Calculations on NiCr$_{2}$Se$_{4}$ (C2/m) with r²SCAN+rVV10 yield a crystal density of 6.15 g/cm³ and a cohesive energy (E$_{coh}$) of 4.01 eV per atom.

Calculations on Sc3InS6 (R3) with Boltzmann equation in r²SCAN yield a r2SCAN BTE coherent share of κ$_{lat}$ at 300 K of 10.09 %, a ratio of maximum to minimum directional lattice thermal conductivity at 300 K from the Boltzmann transport equation with the r2SCAN functional of 1.14, a r2SCAN BTE phonon thermal conductivity κ$_{ph}$ in the direction of poorest heat conduction at 300 K of 2.73 W m⁻¹ K⁻¹, a mean fractional phonon linewidth at T = 300 K from r²SCAN Boltzmann transport calculations of 2.32 %, a mean κ$_{lat}$ at T = 300 K obtained by solving the phonon Boltzmann equation with r2SCAN force constants of 2.86 W m⁻¹ K⁻¹ and a mean phonon thermal conductivity κ$_{ph}$ at 300 K and 50 nm grain size calculated with the r2SCAN functional of 1.6 W m⁻¹ K⁻¹.

Calculations on LiCaBiCl$_{6}$ (P$\bar{3}$1c) with HSE06 yield a calculated min. direct gap of 5.06 eV, a calculated SOC-corrected band gap of 3.89 eV and a calculated direct gap E$_{g}$,dir with spin-orbit coupling included of 3.92 eV.

Calculations on Sb-121 Mossbauer data on Pd$_{2}$Pt$_{3}$Sb$_{2}$ (C2/m) with r²SCAN yield a δ(Sb) relative to InSb of 1.10 mm/s, an electric quadrupole interaction parameter eQV_zz for antimony of 1.20 mm/s, an antimony electric field gradient (V$_{zz}$) of -2.74 ×10²¹ V/m² and an asymmetry parameter of the electric field gradient at Sb of 0.45.

With r²SCAN, we obtain for the C 1s core level of TiTaC2 (P4/mmm) (reference: graphite, in space group 194) a core-electron binding energy (CEBE) measured from the Fermi level of 282.24 eV, a core-level shift (CLS) of -2.16 eV, an initial-state CLS of -0.78 eV and a screening contribution to the core-level shift of -1.39 eV.

Calculations on V$_{4}$Mo$_{3}$Ru$_{2}$ (P$\bar{3}$m1) (4 GPa) with SOGGA yield a volume of 13 Å³/atom.

With r²SCAN, we obtain for LiGdS$_{2}$ (R$\bar{3}$m) a mean atoms-in-molecules (AIM) basin volume for Li of 4.0 Å³, a mean atoms-in-molecules (AIM) basin volume for Gd of 16.3 Å³ and a mean atoms-in-molecules (AIM) basin volume for S of 31.7 Å³.

Calculations on NbRu$_{3}$ (I4/mmm) (uniaxial strain ε = -1.2% along [001]) with r²SCAN+rVV10 yield a volume of 14 Å³/atom.

With r²SCAN, we obtain for Mg$_{2}$ScPd$_{3}$ (P4/mmm) (uniaxial strain ε = +1.5% along [110]) a lowest zone-centre optic mode frequency (negative when imaginary) of 84.94 cm-1.

With HSE06, we obtain for O vacancy in amorphous Si2N2O (remark: this method missed its lab check in oxides; a learned potential made the glass; only 4 of 12 sites gave a value) a spread (1σ) across sites of the vertical defect level above E$_{v}$ for charge 0 to -1 of 0.61 eV.

Calculations on a-In$_{0.58}$Si$_{0.25}$Mg$_{0.17}$O$_{1.54}$ with r²SCAN+rVV10 (remark: a learned potential made the glass) yield an average Born effective charge of In of 3.22 e, an average Born effective charge of Mg of 2.09 e, an average Born effective charge of O of -1.95 e and an average Born effective charge of Si of 3.18 e.

Calculations on TlVSbI$_{6}$ (P312) with r²SCAN+U+rVV10 yield a mean Bader charge on thallium atoms of 0.62 e, a mean Bader charge on vanadium atoms of 1.23 e, a mean Bader charge on antimony atoms of 1.06 e and a mean Bader charge on iodine atoms of -0.49 e.

With time-dependent r²SCAN, we obtain for Y4C2Cl5 (Immm) a main EELS peak energy (TDDFT) of 20.2 eV.

With r²SCAN+rVV10, we obtain for CsAcSiSe$_{4}$ (P2$_{1}$/m) a 5p-projected electron count per Cs site in the occupied bands of 6.0, a barycentre of the filled part of the Cs 5p band referenced to the valence band edge E$_{v}$ of -7.73 eV, a 6d-projected electron count per Ac site in the occupied bands of 1.7, a 5f-projected electron count per Ac site in the occupied bands of 0.4, a barycentre of the filled part of the Ac 5f band referenced to the valence band edge E$_{v}$ of -2.04 eV and a 3p-projected electron count per Si site in the occupied bands of 2.3.

Calculations on lithium in contact with silicon (111) with r²SCAN yield an interfacial energy γ of -0.518 J/m^2.

With r²SCAN, we obtain for ScPdCuGa (F-43m) a PDOS(E$_{F}$) of scandium 3d orbitals per eV per atom of Sc of 0.80, a PDOS(E$_{F}$) of palladium 4d orbitals per eV per atom of Pd of 0.25, a PDOS(E$_{F}$) of copper 3d orbitals per eV per atom of Cu of 0.15, a PDOS(E$_{F}$) of gallium 4s orbitals per eV per atom of Ga of 0.033 and a PDOS(E$_{F}$) of gallium 4p orbitals per eV per atom of Ga of 0.50.

Calculations on alpha-TiNBr (300 K) with r²SCAN+rVV10 yield an upper cut-off frequency enclosing 50% of the integrated spectral thermal conductivity κ(ω) for 100 nm grains of 111 cm-1 and an upper cut-off frequency enclosing 90% of the integrated spectral thermal conductivity κ(ω) for 100 nm grains of 478 cm-1.

With PBEsol, we obtain for NpFe$_{2}$Si$_{2}$ (I4/mmm) (remark: doubtful) a cell length a of 3.907 angstrom, a c-axis length of 9.283 angstrom and a longest Si–neighbour distance in the first coordination sphere of 2.421 angstrom. When NpFe2Si2 (I4/mmm) is measured, a = 3.87 Å (ThCr2Si2 type).

Calculations on LaPuBr$_{6}$ (R$\bar{3}$) with r²SCAN+rVV10 yield a magnitude of the Pu spin magnetic moment with spin-orbit coupling of 4.63 μ_B and a spin contribution to the total magnetic moment with SOC of 4.86 μB per formula unit.

Calculations on Bi$_{6}$MoO$_{12}$ (R$\bar{3}$) with r²SCAN yield a C$_{11}$ of 103 GPa, a C$_{12}$ of 46.0 GPa, a C$_{13}$ of 36.3 GPa, a C$_{33}$ of 189 GPa, a C$_{44}$ of 25.7 GPa and a C$_{14}$ of 14.9 GPa.

Calculations on Cs$_{2}$Sn$_{3}$I$_{8}$ (C2/m) with r²SCAN+rVV10 yield an E$_{form}$ of -0.9 eV per atom.

With r²SCAN+D3(BJ), we obtain for VS$_{2}$ (P6$_{3}$mc) (remark: doubtful) a lowest zone-centre optic mode frequency (negative when imaginary) of 35.29 cm-1.

Calculations on CdZnO$_{2}$ (P3m1) with HSE06 yield a calculated min. direct gap of 1.54 eV and a calculated SOC-corrected band gap of 1.25 eV.

With PBEsol, we obtain for ZrWV$_{2}$C$_{4}$ (C2/m) an electronic DOS in a window of about ±0.2 eV centered on the Fermi energy of 0.424 states/eV per atom, a G$_{Hill}$ of 194.9 GPa, a Young's modulus (Voigt–Reuss–Hill average) of 480.6 GPa, a VRH Poisson's ratio of 0.233, a speed of sound (longitudinal, polycrystalline) of 7.989 km/s and a v$_{t}$ (polycrystal) of 4.713 km/s.

With r²SCAN+rVV10, we obtain for BaPdCl$_{4}$ (Pbcn) a calculated min. direct gap of 1.48 eV.

With AM05, we obtain for a (100) slab of MnAg$_{3}$Se$_{4}$ (I$\bar{4}$2m) (t$_{film}$ = 8.8 Å) an electron work function of 5.3 eV.

With r²SCAN, we obtain for K$_{2}$IrO$_{4}$ (C2/m) an energy above the convex hull of 3 meV atom⁻¹, a cohesive energy (E$_{coh}$) of 4.17 eV per atom, a crystal density of 5.42 g/cm³, a spin-orbit-corrected formation energy per atom of -1.305 eV per atom and a cohesive energy per atom with spin-orbit coupling (SOC) of 4.08 eV per atom.

With MACE-MPA-0 (machine-learned potential), we obtain for In6GaBi (P4/mmm) (+1.5% biaxial strain in the (100) plane) a volume of 27 Å³/atom.

With r²SCAN, we obtain for KGaH$_{2}$ (Cmcm) a Ga quadrupolar coupling magnitude of 17.7 MHz, a max. NQR freq. (Ga) of 9.00 MHz, a hydrogen electric field gradient (V$_{zz}$) of 0.81 ×10²¹ V/m², an asymmetry parameter of the electric field gradient at H of 0.01, a H quadrupolar coupling magnitude of 0.056 MHz and a max. NQR freq. (H) of 0.042 MHz.

Calculations on Zn(0001) on LaAlO3(11−20) (rhombohedral perovskite structure) with r²SCAN+rVV10 (remark: this method failed a lab check: a work of adhesion's change between two substrates) yield a work of separation (WoS) of 0.81 J/m^2, a work of adhesion (limited to the metal's work of cohesion) of 0.81 J/m^2 and a Young contact angle θ$_{Y}$ of 67 degrees.

With r²SCAN, we obtain for CaPd$_{2}$As$_{2}$ (P4/nmm) a small-sphere absorption in water over the 400–700 nm range of 31 μm²/μm³ and a small-sphere absorption in water over the 700–1350 nm range of 4.8 μm²/μm³.

With r²SCAN, we obtain for Ca2Pt2GaGe3 (Cm) a 5d-projected electron count per Pt site in the occupied bands of 9.0, a normalized first moment of the occupied Pt 5d projected density of states about E$_{F}$ of -3.95 eV, a 4s-projected electron count per Ga site in the occupied bands of 1.3, a normalized first moment of the occupied Ga 4s projected density of states about E$_{F}$ of -6.51 eV, a 4p-projected electron count per Ga site in the occupied bands of 2.4 and a normalized first moment of the occupied Ga 4p projected density of states about E$_{F}$ of -3.40 eV.